DFT results

When hexagonal PtTiSi in No. 189 is calculated with r²SCAN, the polycrystalline shear modulus in the Voigt-Reuss-Hill approximation is 100.3 GPa, the polycrystalline Young's modulus (Hill) is 258.4 GPa, the relative energy E_rel (reference: Pnma structure) is 44.95 meV per atom, the Poisson's ratio from the Hill-averaged bulk and shear moduli is 0.288, the longitudinal wave velocity of the polycrystalline aggregate is 5.769 km/s and the S-wave velocity of the polycrystalline material is 3.150 km/s.

When triclinic LiSiSe2 in No. 2 is calculated with r²SCAN, the occupation n_3p per Si atom is 2.4, the occupation n_4p per Se atom is 4.7 and the centroid of the occupied Se 4p PDOS (E_VBM = 0) is -2.32 eV.

When monoclinic CaSr2BaSe4 in No. 10 is calculated with r²SCAN+rVV10, the vibrational Helmholtz energy A_vib at 50 K is 21 meV per atom, the vibrational Helmholtz energy A_vib at 100 K is 16 meV per atom, the vibrational Helmholtz energy A_vib at 200 K is -9 meV per atom, the vibrational Helmholtz energy A_vib at 298 K is -46 meV per atom, the vibrational Helmholtz energy A_vib at 600 K is -203 meV per atom and the vibrational Helmholtz energy A_vib at 1000 K is -470 meV per atom.

When NaBN2H6 in P21/c is calculated with HSE, the computed energy band gap is 5.84 eV.

We ran HSE12s on monoclinic CuMo3 in No. 10 and found that its lowest zone-center optical phonon frequency (negative if imaginary) is 86.89 cm^-1.

When Y2Ti2O5Se2 in I4/mmm (at 300 K) is calculated with r²SCAN, the intragranular κ_lat along the a axis (grain size 100 nm) is 5.9 W/m·K, the intragranular κ_lat along the b axis (grain size 100 nm) is 5.9 W/m·K and the lattice contribution to the thermal conductivity along c within one grain of size 100 nm is 1.7 W/m·K.

When monoclinic SnHgAg2TeS3 in No. 8 is calculated with HSE06 + spin-orbit coupling, the intrinsic Seebeck coefficient along the direction of highest electrical conductivity at 600 K is -99 μV K⁻¹, the intrinsic Seebeck coefficient along the direction of highest electrical conductivity at 900 K is -47 μV K⁻¹, the intrinsic S at T = 600 K along the principal axis with the second-largest σ is -473 μV K⁻¹, the intrinsic S at T = 900 K along the principal axis with the second-largest σ is -334 μV K⁻¹, the S (undoped, third-best conducting axis, 600 K) is -569 μV K⁻¹ and the S (undoped, third-best conducting axis, 900 K) is -390 μV K⁻¹.

When monoclinic Ga3Mo in No. 12 is calculated with r²SCAN, the formation energy from the elements is -0.14 eV atom⁻¹.

When Ti4Nb4Mo in I4/mmm is calculated with r²SCAN, the real part ε1 of the complex permittivity for 633 nm light is -5.1 and the optical dielectric constant (imaginary part, 633 nm) is 19.

When orthorhombic TiLiK2As2 in No. 72 is calculated with r²SCAN+rVV10 shifted to the HSE06 gap, the computed absorption threshold measured from the band-gap energy is 0.08 eV, the absorption threshold for vertical transitions at α = 10 μm⁻¹ is 2.76 eV, the direct absorption coefficient at 589 nm is 0.22 per μm and the ideal solar cell efficiency for a 0.5 μm thick absorber with direct absorption only is 19.0 %.

We ran r²SCAN on tetragonal Ga4Co5 in No. 139 and found that its total magnetic moment per atom is 0.31 μB/atom.

We ran r²SCAN+rVV10 with HSE06 band edges on Hf(10-10) deposited on 6H SiC(10-10) (remark: this method failed a lab check: a barrier's change between two metals on one substrate) and found that its Schottky barrier to the conduction band is 1.07 eV and its Schottky barrier to the valence band is 1.84 eV.

When tetragonal Ag2EuBaS2F2 in No. 99 is calculated with r²SCAN, the Ag-site Vzz is 1.22 ×10²¹ V/m², the silver electric field gradient (EFG) asymmetry parameter is 0.80, the Ba-site Vzz is -0.71 ×10²¹ V/m², the barium electric field gradient (EFG) asymmetry parameter is 0.00, the magnitude of the Ba quadrupole coupling constant is 4.03 MHz and the highest zero-field quadrupole resonance frequency of the Ba nuclei is 2.01 MHz.

We ran PBEsol with the coupling to phonons on hexagonal BeCu4Nd in No. 187 and found that its electronic specific heat coefficient γ is 16.12 mJ/(mol K²).

When Co2Si(100) deposited on YOF(01-12) is calculated with r²SCAN+rVV10 with HSE06 band edges (remark: this method failed a lab check: a barrier's change between two metals on one substrate), the Schottky barrier to the conduction band is 2.63 eV and the Schottky barrier to the valence band is 4.03 eV.

When Ca on Hf's site next to Mg on Hf's site in monoclinic HfO2 in P21/c is calculated with HSE (remark: the host may rearrange around Ca_Hf–Mg_Hf(0); the host may rearrange around Ca_Hf(0)), the Eb for Ca_Hf^× + Mg_Hf^× → (Ca_Hf–Mg_Hf)^× (positive means attraction) is 1.07 eV.

When tetragonal Zn3PdNi2 in No. 123 is calculated with r²SCAN, the bulk modulus B is 167 GPa.

Experimentally, PbF2 (phase not stated) has a band gap of 5.8 eV (300 K). We ran HSE on tetragonal lead fluoride in No. 136 and found that its computed energy band gap is 4.86 eV.

We ran r²SCAN on orthorhombic GaCuCa in No. 44 and found that its bulk modulus B is 62 GPa.

We ran CHGNet 0.3.0 (machine-learned potential) on B2 ruthenium aluminide in No. 221 (-3% uniaxial strain along [111]) and found that its E(ε) − E(0) is 5.321 meV per atom and its uniaxial tensile stress (negative in compression) is -4.546 GPa.

We ran MGGAC on cubic hafnium(IV) nitride in No. 220 and found that its mh* (harmonic average over directions) is 0.513 m_0.

We ran HSE06 + spin-orbit coupling on electrons as charge carriers in orthorhombic zirconium oxide phosphate in No. 64 and found that its thermoelectric power (TEP) at 900 K with doping of 1e+18 per cubic centimetre is -774 μV K⁻¹, its thermoelectric power (TEP) at 900 K with doping of 1e+19 per cubic centimetre is -575 μV K⁻¹, its thermoelectric power (TEP) at 900 K with doping of 1e+20 per cubic centimetre is -376 μV K⁻¹ and its thermoelectric power (TEP) at 900 K with doping of 1e+21 per cubic centimetre is -175 μV K⁻¹.

We ran GGA-PBEsol on orthorhombic Zn3VNb2Ti6 in No. 65 (-1.2% biaxial strain in the (001) plane) (remark: without LO-TO splitting) and found that its maximum zone-center phonon frequency (no LO-TO splitting) is 263 cm^-1.

When cubic Sr3GeO5 in No. 215 is calculated with r²SCAN, the Sr-site Vzz is -5.63 ×10²¹ V/m², the strontium electric field gradient (EFG) asymmetry parameter is 0.00, the magnitude of the Sr quadrupole coupling constant is 41.5 MHz, the highest zero-field quadrupole resonance frequency of the Sr nuclei is 6.92 MHz and the Ge-site Vzz is 0.00 ×10²¹ V/m².

We ran Boltzmann equation in r²SCAN, with Cd's mass set to 24.3 on chalcopyrite cadmium germanium phosphide (temperature: 300, mass of: Cd, mass: 24.3) and found that its wave-like tunneling fraction of the lattice thermal conductivity at room temperature from the Boltzmann transport equation in r2SCAN with the mass of one element altered is 1.00 %, its r2SCAN BTE 4ph share of heat-carrying phonon scattering at room temperature with mass substitution on one element is 8.4 %, its phonon MFP at 50% κL accumulation at room temperature from the r2SCAN BTE with the atomic mass of one element modified is 238.4 nm, its BTE-calculated LTC along the a axis at room temperature using r2SCAN with one element assigned a different mass is 22.69 W/m·K, its b-axis lattice thermal conductivity at room temperature (BTE, r2SCAN) with the atomic mass of one element changed is 22.69 W/m·K and its c-axis lattice thermal conductivity at room temperature from the Boltzmann transport equation in r2SCAN with the atomic mass of one element altered is 25.27 W/m·K.

When MoCrAl2B2 in Amm2 is calculated with GGA-PBEsol, the computed energy band gap is 0.00 eV.

When orthorhombic Ir5NbTi6 in No. 65 is calculated with r²SCAN, the N(EF) is 0.49 per eV per atom.

We ran PET-OMat-S (machine-learned potential) on a Na_Ca center in orthorhombic AuCaSr2 in No. 63 (1 in 6) and found that its ΔE_sub is 0.28 eV.

When rhombohedral Ga3InAsSb3 in No. 160 (-4.5% biaxial strain in the (0001) plane) is calculated with PET-OMat-S (machine-learned potential), the atomic volume is 28.2 Å³ per atom.

We ran r²SCAN on Ba5ScTi4O15 in Cm and found that its saturation magnetization is 0.034 T and its spin polarization at the Fermi level is -69 %.

When a H_i center in tetragonal Cd3HgTe4 in No. 115 (in the growth that favours it most) is calculated with r²SCAN+rVV10 with HSE06 band edges (remark: further charges may be stable), the E_f(q = +1, EF = E_VBM) is 0.94 eV and the E_f(q = -1, EF = E_VBM) is 3.12 eV.

When ilmenite-type calcium stannate (-2% uniaxial strain along [11-20]) is calculated with HSE, the lowest zone-center optical phonon frequency (negative if imaginary) is 158.4 cm^-1.